{"compound": "tetragonal Sr4Sb2O", "space_group": "I-42d, No. 122", "method": "DFT (r2SCAN)", "unit cell volume [Å³]": 1133, "number of formula units Z": 4, "volume per atom [Å³]": 40.48}
{"compound": "orthorhombic PbLu2Se4", "space_group": "Pnma, No. 62", "method": "r2SCAN+rVV10", "unit cell volume [Å³]": 735.6, "number of atoms in the cell": 28, "volume per atom [Å³]": 26.27}
{"compound": "tetragonal SrCa2LaRu", "space_group": "P4/mmm, No. 123", "method": "PET-OMat-S (machine-learned potential)", "unit cell volume (Z = 1) [Å³]": 181.7}
{"compound": "orthorhombic BaCu5Si3", "space_group": "Cmcm, No. 63", "method": "DFT (r2SCAN)", "unit cell volume [Å³]": 576.7, "number of formula units Z": 4}
{"compound": "monoclinic Sn2PbSi5", "space_group": "Cm, No. 8", "method": "MACE-MPA-0 (machine-learned potential)", "unit cell volume [Å³]": 415.9, "number of formula units Z": 2}
{"compound": "tetragonal LaRu2Si2", "space_group": "I4/mmm, No. 139", "method": "DFT (PBEsol)", "unit cell volume [Å³]": 173.6, "number of atoms in the cell": 10}
{"compound": "monoclinic Na2TbDyTe4", "space_group": "P2/m, No. 10", "method": "r2SCAN+rVV10", "unit cell volume [Å³]": 248.3, "number of formula units Z": 1, "volume per atom [Å³]": 31.04}
{"compound": "tetragonal Ra5Ag2O9", "space_group": "I4/mmm, No. 139", "method": "DFT (r2SCAN)", "unit cell volume (32 atoms) [Å³]": 576.6}
{"compound": "rhombohedral BaGe3", "space_group": "R-3m, No. 166", "method": "DFT (PBE)", "unit cell volume (hexagonal axes, 36 atoms) [Å³]": 922.2, "volume per atom [Å³]": 25.62}
{"compound": "tetragonal LaTiNi2Zn", "space_group": "I-4m2, No. 119", "method": "r2SCAN+rVV10", "unit cell volume (Z = 2) [Å³]": 171.0}
{"compound": "Y3PbC", "space_group": "Pm-3m", "method": "DFT (PBEsol)", "unit cell volume (5 atoms) [Å³]": 114.5}
{"compound": "orthorhombic HgSiSe", "space_group": "Pmn2_1, No. 31", "method": "hybrid DFT (HSE06)", "remark": "doubtful: it relaxed to a cell whose proportions differ from the given one's by over 8%", "unit cell volume (Z = 2) [Å³]": 158.8}
{"compound": "Cd5Cu", "space_group": "Cmmm", "method": "DFT (PBEsol)", "unit cell volume [Å³]": 227.9, "number of formula units Z": 2, "volume per atom [Å³]": 18.99}
{"compound": "orthorhombic K2Pd3Te4", "space_group": "Fmmm, No. 69", "method": "DFT (PBEsol)", "unit cell volume [Å³]": 1040, "number of atoms in the cell": 36, "volume per atom [Å³]": 28.88}
{"compound": "Fe3P", "space_group": "I-4", "method": "revTPSS", "unit cell volume (32 atoms) [Å³]": 344.3}
{"compound": "tetragonal Zn4S2SeTe", "space_group": "P4mm, No. 99", "method": "DFT (r2SCAN)", "unit cell volume [Å³]": 159.8, "number of formula units Z": 1}
{"compound": "monoclinic Sr2TeSeV4O16", "space_group": "C2/m, No. 12", "method": "DFT (r2SCAN)", "unit cell volume [Å³]": 725.8, "number of atoms in the cell": 48, "volume per atom [Å³]": 15.12}
{"compound": "trigonal Hf6N2O", "space_group": "P-31m, No. 162", "method": "r2SCAN+rVV10", "unit cell volume (Z = 1) [Å³]": 136.3}
{"compound": "WSe3", "space_group": "Pm-3m", "method": "hybrid DFT (HSE06)", "unit cell volume (4 atoms) [Å³]": 117.0}
{"compound": "cubic Rb2GaWF6", "space_group": "Fm-3m, No. 225", "method": "r2SCAN+U", "unit cell volume [Å³]": 736.8, "number of atoms in the cell": 40}
{"compound": "Ti4TaOs", "space_group": "C2/m", "method": "DFT (r2SCAN)", "unit cell volume (Z = 2) [Å³]": 196.2}
{"compound": "Hf4CoIr3Sb4", "space_group": "P-43m", "method": "DFT (PBEsol)", "unit cell volume (12 atoms) [Å³]": 238.4}
{"compound": "rhombohedral BaMgPtAl", "space_group": "R3m, No. 160", "method": "DFT (r2SCAN)", "unit cell volume (hexagonal axes, Z = 3) [Å³]": 321.8, "volume per atom [Å³]": 26.82}
{"compound": "tetragonal Ta8Fe", "space_group": "I4/mmm, No. 139", "method": "DFT (r2SCAN)", "unit cell volume [Å³]": 310.7, "number of formula units Z": 2}
{"compound": "rhombohedral Fr4ZnP2", "space_group": "R-3m, No. 166", "method": "DFT (r2SCAN)", "unit cell volume (hexagonal axes) [Å³]": 953.2, "number of atoms in the cell": 21}
{"compound": "α-Sn", "space_group": "Fd-3m", "method": "DFT (LDA)", "unit cell volume (8 atoms) [Å³]": 274.6, "volume per atom [Å³]": 34.32}
{"compound": "B3 MgSe", "method": "DFT (r2SCAN)", "unit cell volume (Z = 4) [Å³]": 209.4, "volume per atom [Å³]": 26.18}
{"compound": "monoclinic YThTeBr5", "space_group": "Pm, No. 6", "method": "rev-vdW-DF2", "unit cell volume (Z = 1) [Å³]": 243.6}
{"compound": "CeThN3H", "space_group": "P3m1", "method": "DFT (r2SCAN)", "unit cell volume [Å³]": 82.98, "number of formula units Z": 1}
{"compound": "orthorhombic Eu2BiSb2", "space_group": "Immm, No. 71", "method": "DFT (PBEsol)", "unit cell volume [Å³]": 297.0, "number of formula units Z": 2}
{"compound": "trigonal Co3MnO8", "space_group": "P-3m1, No. 164", "method": "DFT (r2SCAN)", "unit cell volume (Z = 1) [Å³]": 105.2}
{"compound": "A15 Mo3Ge", "method": "PET-OMat-S (machine-learned potential)", "unit cell volume [Å³]": 121.7, "number of formula units Z": 2}